[r²SCAN+rVV10] Ba4TeI4 (C2/m): worst-axis resistivity scaling figure of merit ρ_0 × λ = 93.1 ×10⁻¹⁶ Ω m²
[r²SCAN] ZnScSi (Pnma): worst-axis resistivity scaling figure of merit ρ_0 × λ = 22.4 ×10⁻¹⁶ Ω m²
[r²SCAN] GaTa5P2 (I4/mcm): worst-axis resistivity scaling figure of merit ρ_0 × λ = 14.9 ×10⁻¹⁶ Ω m²
[r²SCAN] LaCaC4 (C2/m): worst-axis resistivity scaling figure of merit ρ_0 × λ = 36.3 ×10⁻¹⁶ Ω m²
[r²SCAN] GaCuPd2Sc4 (R-3m): worst-axis resistivity scaling figure of merit ρ_0 × λ = 12.9 ×10⁻¹⁶ Ω m²
[r²SCAN] AgPd2Sr3 (Pnma): worst-axis resistivity scaling figure of merit ρ_0 × λ = 37.0 ×10⁻¹⁶ Ω m²
[r²SCAN] Y5MgCu4 (P4/mmm): worst-axis resistivity scaling figure of merit ρ_0 × λ = 18.0 ×10⁻¹⁶ Ω m²
[r²SCAN] AuNbHf2 (P4/mmm): worst-axis resistivity scaling figure of merit ρ_0 × λ = 12.0 ×10⁻¹⁶ Ω m²
[r²SCAN] Sn2Pd2La (P4/nmm): worst-axis resistivity scaling figure of merit ρ_0 × λ = 23.7 ×10⁻¹⁶ Ω m²
[r²SCAN] Mg2AgSn (P21/m): worst-axis resistivity scaling figure of merit ρ_0 × λ = 30.4 ×10⁻¹⁶ Ω m²
[r²SCAN] NiRuRhIr (R3m): worst-axis resistivity scaling figure of merit ρ_0 × λ = 11.3 ×10⁻¹⁶ Ω m²
[r²SCAN] Al3ZrSc2 (Imma): worst-axis resistivity scaling figure of merit ρ_0 × λ = 24.2 ×10⁻¹⁶ Ω m², transport spin polarization = 4 %
[r²SCAN] W3V8Ti (P3m1): worst-axis resistivity scaling figure of merit ρ_0 × λ = 30.0 ×10⁻¹⁶ Ω m²
[r²SCAN] AlMn2C (R3m): worst-axis resistivity scaling figure of merit ρ_0 × λ = 23.3 ×10⁻¹⁶ Ω m²
[r²SCAN] In4Ni2Lu5 (Pbam): worst-axis resistivity scaling figure of merit ρ_0 × λ = 46.3 ×10⁻¹⁶ Ω m²
[r²SCAN] Zn8PdIr2 (Immm): worst-axis resistivity scaling figure of merit ρ_0 × λ = 30.1 ×10⁻¹⁶ Ω m²